Simulation summary

formula  space group  system  functional  remark  result
LaScOS₂  P4/nmm  -  vdW-DF2  -  hole mass (harmonic mean over directions) 0.900 m_e
Rb₃TlCl₄  I4/mmm  -  DFT (PBEsol)  -  hole mass (harmonic mean over directions) 0.631 m_e; shear modulus (Hill average) 8.33 GPa; Young's modulus (Hill average) 21.68 GPa; elastic constant C11 42.01 GPa; elastic constant C12 6.18 GPa
In2Al5As7  R3m  -  DFT (PBEsol)  -  hole mass (harmonic mean over directions) 0.180 m_e; shear modulus (Hill average) 35.01 GPa; Young's modulus (Hill average) 89.41 GPa; elastic constant C11 119.9 GPa; elastic constant C12 43.22 GPa
In₇PSb₆  I4̄m2  -  hybrid DFT (HSE06)  doubtful: the gap is so narrow that the bands may be inverted  hole mass (harmonic mean over directions) 0.049 m_e
SnBiSbTe₄  P2/m  -  r2SCAN+rVV10  -  hole mass (harmonic mean over directions) 0.132 m_e
Li₇SbO₆  R3  -  DFT (PBEsol)  doubtful  hole mass (harmonic mean over directions) 4.544 m_e
KMgBiCl₆  P312  -  DFT (r2SCAN)  doubtful  hole mass (harmonic mean over directions) 7.316 m_e
Tl₂CdPbS₄  I4̄2m  -  GLLB-SC  -  hole mass (harmonic mean over directions) 0.635 m_e
NaCl-type sodium bromide  -  [110] axis strained uniaxially by -2%  rSCAN  -  hole mass (harmonic mean over directions) 1.045 m_e
C₄H₂₀B₄Br₂N₂O₆  P1̄  at 3 GPa  r2SCAN+D3(BJ)-ATM+SOC  doubtful  hole mass (harmonic mean over directions) 3.878 m_e
KLuO₂  R3m  -  mBJ  doubtful  hole mass (harmonic mean over directions) 1.865 m_e
ScGaAl₂N₄  P1  -  DFT (r2SCAN)  -  hole mass (harmonic mean over directions) 1.391 m_e; energy relative to the Pm order with 46% unlike pairs -1.771 meV/atom
RbMgCrI₆  P312  -  hybrid DFT (HSE06)  doubtful  hole mass (harmonic mean over directions) 0.773 m_e
Li₂PbGeS₃Se  Cmc2₁  Cm ordered phase, 39% dissimilar pairs  DFT (r2SCAN)  doubtful  hole mass (harmonic mean over directions) 0.694 m_e
ordered Ge₀.₂Si₀.₈C  Imm2  -  GLLB-SC  doubtful  hole mass (harmonic mean over directions) 0.634 m_e
CaIn2I4  C2/m  -  hybrid DFT (HSE06)  doubtful  hole mass (harmonic mean over directions) 2.069 m_e